First-principles data

We ran GGA-PBEsol on CuLu3Sb2Te2 (space group P-4m2) (remark: doubtful) and found that its electron band mass is 1.08 m₀.

When KIBrF (space group R3m) is calculated with r²SCAN+rVV10, the electron band mass is 0.67 m₀.

When Ag2HfCl6 (space group R-3) is calculated with LDA, the electron band mass is 1.26 m₀.

When Na4In3AsS8 (space group R-3m) is calculated with r²SCAN, the electron band mass is 0.45 m₀.

We ran r²SCAN on SrCu2GeS4 (space group C2) and found that its electron band mass is 0.51 m₀.

We ran TASK on Au2Al2SeS3 (space group Cm) and found that its electron band mass is 0.49 m₀.

We ran r²SCAN on NbO(PO4) (space group P4/n) and found that its electron band mass is 2.60 m₀.

When La2SbN (space group Pnma) is calculated with r²SCAN+rVV10, the electron band mass is 0.41 m₀.

When Lu2Zr2S7 (space group Fd-3m) is calculated with r²SCAN, the electron band mass is 0.36 m₀.

We ran r²SCAN on Ca6FeN5 (space group P63/mcm) and found that its electron band mass is 3.60 m₀.

We ran r²SCAN on NaYCd2O4 (space group I4/mmm) and found that its electron band mass is 0.23 m₀.

We ran r²SCAN+U on strontium hexaferrite (SrFe12O19) and found that its electron band mass is 4.40 m₀.